DFT results

formula; space group; system; method; remark; net spin moment [μB per atom]
titanium(III) oxychloride; Pmmn; -; rev-vdW-DF2; -; 0.00
sodium silver gold sulfide Na3Ag2AuS3; Pnma; -; r2SCANh; -; 0.00
Co3Ni4 intermetallic; I4/mmm; -; r2SCAN meta-GGA; -; 1.19
lithium hafnium molybdenum oxide Li2HfMoO6; R3; -; r2SCAN+U; -; 0.00
sodium europium iridium hydride NaEuIrH6; F-43m; -; r2SCAN meta-GGA; -; 0.78
K4NpO2(SO4)2Cl; P2/c; -; r2SCAN meta-GGA; -; 0.11
La3YbO4Se3; Amm2; -; r2SCAN meta-GGA; -; 0.00
terbium nickel germanide TbNiGe; Pnma; -; r2SCAN meta-GGA; 4f moments left out; 0.00
Mg3Mo intermetallic; P-3m1; -; r2SCAN meta-GGA; -; 0.00
HfFeIrGa intermetallic; F-43m; -; r2SCAN meta-GGA; -; 0.00
YHfNi10 intermetallic; Pmmm; -; r2SCAN meta-GGA; -; 0.29
Ge2Si5H2; Aem2; -; r2SCAN+D4; -; 0.00
strontium nickel rhenium oxide SrNiReO6; C2; -; r2SCAN+U; -; 0.11
lithium niobium oxide Li4NbO4; P2/c; -; r2SCAN meta-GGA; the magnetic order is undecided; 0.02
CsCl-type cobalt monosilicide; -; ferromagnetic (110) planes stacked antiferromagnetically; DFT (PBEsol); -; 0.00
perovskite-type copper(II) tantalate; Pmmm; -; r2SCAN meta-GGA; -; 0.00